TaPd₅Al₂ [I4/mmm, No. 139] / r2SCAN / mean Bader basin volume (Ta): 13.5 Å³ / mean Bader basin volume (Pd): 18.1 Å³ / mean Bader basin volume (Al): 6.7 Å³
Sn4Si4C3Ge5 [P1], Bi substituting for Ge (site 1 of 5), 1 in 10 / MACE-MPA-0 (machine-learned potential) / substitution energy: 0.88 eV
Zn₂AuInTe₄ [Pc, No. 7] / HSE06 / calculated least direct gap: 1.09 eV
Rb2BiUTe4 [P2/m] / r2SCAN+rVV10 / volume: 38.8 Å³ per atom